[LDA] tetragonal CaIn2Ir2 (No. 139), started as I4/mmm (remark: doubtful: it includes the strain energy of another functional's geometry): ΔE relative to Fmmm = 1.26 meV/atom